DFT results

orthorhombic B$_4$Co$_2$LaRu$_2$Y [C222, No. 21], +1.5% uniaxial strain parallel to [100] | CHGNet 0.3.0 (machine-learned potential) | lowest optical phonon frequency at Γ (imaginary shown as negative): 36.91 1/cm
interface between largely disordered Al$_3$Be and ZrO$_2$, with 7 interfacial O atoms per nm² | r²SCAN with HSE06 band edges (remark: a learned potential made the glass; doubtful) | hole barrier height: 4.425 eV
NaCa4AgSn2 [R-3m] | DFT-HSE06 | calculated fundamental gap including spin–orbit effects: 0.00 eV
orthorhombic AsGeTe$_2$ [Pmmm, No. 47] | r²SCAN+rVV10 | number of 4p electrons per arsenic atom in filled states: 3.3 | mean energy of the filled arsenic 4p states measured from the Fermi level: -3.64 eV | number of 5s electrons per tellurium atom in filled states: 1.8 | mean energy of the filled tellurium 5s states measured from the Fermi level: -11.83 eV | number of 5p electrons per tellurium atom in filled states: 4.0 | mean energy of the filled tellurium 5p states measured from the Fermi level: -3.65 eV
tetragonal Cr$_6$Pt intermetallic [P4/mmm, No. 123] | DFT-r2SCAN | volume: 13.4 Å³/atom
TiO2 [Pbca] | DFT-HSE06 | calculated VBM–CBM gap: 3.69 eV; vs measured: TiO2 (phase not stated): band gap = 3.0 eV (298 K)
θ-aluminium oxide [C2/m, No. 12], Si-H pair (Si$_{\mathrm{Al}}$–H$_{\mathrm{i}}$) | DFT-r2SCAN (remark: at or just beyond a band edge in HSE06) | transition level (-2/0) above E$_v$: 5.92 eV
monoclinic Ca$_2$FN$_2$ [C2/c, No. 15] | DFT-r2SCAN | vibrational Helmholtz free energy at 50 K: 62 meV per atom | vibrational Helmholtz free energy at 100 K: 60 meV per atom | vibrational Helmholtz free energy at 200 K: 51 meV per atom | vibrational Helmholtz free energy at 298 K: 33 meV per atom | vibrational Helmholtz free energy at 600 K: -59 meV per atom | vibrational Helmholtz free energy at 1000 K: -236 meV per atom
Nb2Ni3Pt4 [C2/m] | DFT-r2SCAN | worst-axis ρ$_{0λ}$: 24.6 ×10⁻¹⁶ Ω m²
monoclinic AsTe$_5$Y$_5$ [C2/m, No. 12] | r²SCAN+rVV10 | volume: 30.3 Å³/atom
BaAg2NbS4 [I222] | AM05 | density of states N(E) averaged over approximately E$_F$ ± 0.2 eV: 0.677 states/eV per atom
orthorhombic BaSnS$_3$ (barium tin sulfide) [Pnma, No. 62], vacancy on the S sublattice, 4c (0.34, 0.25, 0.5) | DD-RSH-CAM (remark: further charges may be stable) | transition level (0/+2) above E$_v$: 1.52 eV | transition level (0/+2) below E$_c$: 0.50 eV
triclinic Mn$_5$FePt$_2$Ni$_8$ intermetallic [P$\bar{1}$, No. 2], biaxially strained by -2% in the (001) plane | DFT-r2SCAN | density of states N(E) averaged over approximately E$_F$ ± 0.4 eV: 0.540 states/eV per atom | spin polarization near E$_F$: -37.64 % | largest local magnetic moment (spin contribution): 3.748 μB
MoBiAs [Cmc21] | PET-MAD-S 1.6 (machine-learned potential) | VRH shear modulus G: 58.10 GPa | Young's modulus (Voigt–Reuss–Hill average): 149.3 GPa | isotropic Poisson ratio (VRH): 0.284 | isotropic aggregate V$_P$: 4.387 km s⁻¹ | isotropic aggregate V$_S$: 2.408 km s⁻¹ | Debye temperature Θ$_D$ from the average sound velocity: 289.8 K
YAlO$_3$(110) (Pnma)/NaNO$_3$(0001) (R$\bar{3}$c) | r²SCAN+rVV10 | work of separation per unit area: 1.00 J/m² | d$_{min}$ (film–substrate): 1.99 angstrom | interface dipole Δ: 0.16 eV
GeSe(100) (Pnma)/CaPtF$_6$(10$\bar{1}$1) (R$\bar{3}$) heterojunction | r²SCAN+rVV10 with HSE06 band edges | valence-band offset (GeSe minus CaPtF$_6$): 3.28 eV | conduction-band offset (GeSe minus CaPtF$_6$): -0.03 eV